With DFT-r2SCAN, we obtain for Nb3Mo2Rh (P4/mmm) a bulk modulus of 226 GPa.

Calculations on Sc3TaCo4 (P4/mmm) with DFT-r2SCAN yield a bulk modulus of 125 GPa.

With DFT-r2SCAN, we obtain for ThCr2B6 (Immm) a bulk modulus of 254 GPa.

With DFT-r2SCAN, we obtain for YZnSi (P-6m2) a bulk modulus of 92 GPa.

Calculations on Zn2As2O7 (C2/m) with DFT-r2SCAN yield a bulk modulus of 122 GPa.

With r2SCAN+U, we obtain for NaTiF4 (Pbcn) a bulk modulus of 53 GPa.

Calculations on ScAu8 (I4/mmm) with DFT-r2SCAN yield a bulk modulus of 142 GPa.

With DFT-PBEsol, we obtain for La4PtNi2Pd (Pmm2) a bulk modulus of 74 GPa.

Calculations on MgRuNi2C (P4/mmm) with PET-OMat-S (machine-learned potential) yield a bulk modulus of 185 GPa.

Calculations on U2Re2C3 (C2/m) with DFT-r2SCAN yield a bulk modulus of 170 GPa.

Calculations on CuC3NH4I (P-1) with r2SCAN+rVV10 yield a bulk modulus of 19 GPa.

With r2SCAN+U+rVV10, we obtain for PbCu2O2 (C2/c) a bulk modulus of 63 GPa.

With DFT-r2SCAN, we obtain for CaBiF6 (R-3) a bulk modulus of 7 GPa.

With DFT-r2SCAN, we obtain for Cu3GeO4 (Pmn2_1) a bulk modulus of 98 GPa.

Calculations on Zr6CoPd (I4/mmm) with DFT-r2SCAN yield a bulk modulus of 110 GPa.

Calculations on BaI2 (Fm-3m) with DFT-r2SCAN yield a bulk modulus of 21 GPa.